First-principles data

With r2SCAN+rVV10 with HSE06 band edges, we obtain for the Co(Cu) defect in Cu2Al2Te3S in C2, no. 5 (at the defect's most favorable μ limit) (remark: further charges may be stable) an energy of defect formation with the Fermi level at the gap centre of 0.81 eV. Calculations on Sc4OsCl4 in C2/c, no. 15 (at a temperature of 600 K) with DFT-r2SCAN yield a wavenumber below which modes carry 50% of the heat in a polycrystal with 100 nm grains of 56 cm⁻¹ and a wavenumber below which modes carry 90% of the heat in a polycrystal with 100 nm grains of 159 cm⁻¹. Calculations on V2WTa2 in R-3m, no. 166 (same cell size and shape as V2WMo2) with vdW-DF-cx yield a density of states N(E) averaged over approximately EF ± 0.2 eV of 1.173 states/eV per atom. Calculations on Zr on Er's site in PrErH2Cl4 in P-6m2 with DFT-HSE06 (remark: 4f levels left out) yield a donor level (+/0) above Ev of 3.47 eV and a donor level (+/0) below Ec of 1.53 eV. With r2SCAN+rVV10, we obtain for CoTa2Se5 in Cmcm, no. 63 a ⟨V_Bader⟩(Co) of 12.2 Å^3, a ⟨V_Bader⟩(Ta) of 13.1 Å^3 and a ⟨V_Bader⟩(Se) of 27.6 Å^3. Calculations on In2AsP in I-42d with r2SCAN+SOC (remark: The undoped crystal's own electrons and holes change the coefficient by 10 μV/K or more up to 10¹⁸ per cm³ at 600 K and up to 10¹⁹ at 900 K, and the second set's often at heavier doping and lower temperature too. Those values hang on the gap, and on giving electrons and holes the same relaxation time. r2SCAN usually makes a gap too narrow. HSE06 gives these bands a gap of 0.88 eV) yield an intrinsic thermopower at room temperature of -745 μV/K, an intrinsic thermopower at 600 K of -354 μV/K and an intrinsic thermopower at 900 K of -220 μV/K. With DFT-r2SCAN, we obtain for Y2ScZrO in P4/mmm a Vzz at the Y nucleus of -0.83 ×10²¹ V/m², a quadrupole asymmetry parameter for yttrium of 0.91, a Vzz at the Sc nucleus of -4.17 ×10²¹ V/m², a quadrupole asymmetry parameter for scandium of 0.00, a Sc NQCC (absolute value) of 22.2 MHz and a highest nuclear quadrupole resonance frequency of scandium of 4.75 MHz. With DFT-r2SCAN, we obtain for LaRuGe2Si in I4mm, no. 107 (remark: metallic, and in good metals electrons carry most of the heat) a bulk-to-shear modulus ratio of 1.90, a longitudinal wave velocity of 5.08 km s⁻¹, a transverse speed of sound of 2.83 km s⁻¹, a Debye velocity of 3.15 km s⁻¹, a θD of 349 K and a κph,min of 0.83 W/m-K. Calculations on La7Ru2Ge2 in Imm2 with DFT-r2SCAN yield a formation enthalpy of -0.52 eV/atom. Calculations on Pt on top of Ge (100) with DFT-r2SCAN yield an interfacial energy σ of -2.16 J/m^2. Calculations on electrons in MgSb2Se4 in C2/m with r2SCAN+SOC (remark: The undoped crystal's own electrons and holes change the coefficient by 10 μV/K or more up to 10¹⁸ per cm³ at 900 K, and the second set's often at heavier doping and lower temperature too. Those values hang on the gap, and on giving electrons and holes the same relaxation time. r2SCAN usually makes a gap too narrow. HSE06 gives these bands a gap of 1.21 eV) yield a Seebeck coefficient (1e+18 cm⁻³ doping, 900 K) of -505 μV/K, a Seebeck coefficient (1e+19 cm⁻³ doping, 900 K) of -333 μV/K, a Seebeck coefficient (1e+20 cm⁻³ doping, 900 K) of -169 μV/K and a Seebeck coefficient (1e+21 cm⁻³ doping, 900 K) of -62 μV/K. With DFT-PBEsol, we obtain for Y2V2O7 in Fd-3m (at 4.5 GPa) a spin polarisation in the vicinity of the Fermi level of 97.49 % and a largest single-site spin moment (m_max) of 0.999 Bohr magnetons.